Computed values

Compound, Space group, System, Method, Surface ionization energy [eV]
LiSnBr3, No. 36, "2D form, 2-layer stack", HSE06, 6.9
AgAlGeO4, No. 82, "(100) face, outermost layer half a plane of O, subsurface O, from the bulk band edges", r²SCAN, 7.8
indium(III) selenide, No. 164, "(10-10) face, outermost layer Se (out of InSe), subsurface In (out of InSe) and Se, from the bulk band edges", r²SCAN+rVV10, 6.2
K4H3F, I4/mmm, "(100) surface, 11.0 Å film", r²SCAN, 4.0